DFT results

When Sc2TiAuO (space group P4/mmm) is calculated with DFT-r2SCAN, the volume of the conventional unit cell (5 atoms) is 78.15 Å³.